Computed values

tetragonal Al₂Co₂IrRhTi₂ in P4̄m2 by PBEsol+DMFT => electronic heat capacity coefficient γ 38.192 mJ/(mol K²)
trigonal STe₃VW in P3m1 by PBEsol+DMFT => electronic heat capacity coefficient γ 23.448 mJ/(mol K²)
NbWGa in I4mm by PBEsol+DMFT => electronic heat capacity coefficient γ 2.892 mJ/(mol K²)
tetragonal CCa₄Fe₄N₃P₄ in I4mm by PBEsol+DMFT => electronic heat capacity coefficient γ 15.33 mJ/(mol K²)
rhombohedral silver rhodium iodide Ag₂RhI₆ in R3̄ by PBEsol+DMFT => electronic heat capacity coefficient γ 31.761 mJ/(mol K²)
trigonal TaNbCo₄ intermetallic in P3̄m1, P-3m1 order with 38% unlike pairs by PBEsol+DMFT => electronic heat capacity coefficient γ 39.198 mJ/(mol K²)
Ti2VCN2 in I4/mmm by PBEsol+DMFT => electronic heat capacity coefficient γ 7.692 mJ/(mol K²)
tetragonal strontium titanium gallium nitride Sr₂TiGaN in P4/mmm by PBEsol+DMFT => electronic heat capacity coefficient γ 50.60 mJ/(mol K²)
tetragonal ZrRuCu₂ intermetallic in P4/mmm by PBEsol+DMFT => electronic heat capacity coefficient γ 1.560 mJ/(mol K²)
monoclinic AsNiSb in P2₁/c, on the lattice of IrSbAs by PBEsol+DMFT => electronic heat capacity coefficient γ 4.194 mJ/(mol K²)
tetragonal CaRh₂Al₂ intermetallic in P4/mbm, (100)-oriented surface, 3.7 Å film by PBEsol+DMFT => electronic heat capacity coefficient γ 7.975 mJ/(mol K²)
hexagonal VSn intermetallic in P6/mmm by PBEsol+DMFT => electronic heat capacity coefficient γ 7.358 mJ/(mol K²)
cubic HfFePtAl intermetallic in F4̄3m, (110)-oriented surface, 6.6 Å film by PBEsol+DMFT => electronic heat capacity coefficient γ 43.12 mJ/(mol K²)
hexagonal CCoN₂ in P6₃/mmc by PBEsol+DMFT => electronic heat capacity coefficient γ 5.560 mJ/(mol K²)
Hf4Co2Cu in R-3m by PBEsol+DMFT => electronic heat capacity coefficient γ 18.991 mJ/(mol K²)
trigonal ruthenium bismuth oxide Ru₂BiO₆ in P3̄1m by PBEsol+DMFT => electronic heat capacity coefficient γ 63.909 mJ/(mol K²)